Simulation summary

We ran r²SCAN on BiZr3 (space group P4/mmm) and found that its cell volume (Z = 1) is 92.04 Å³.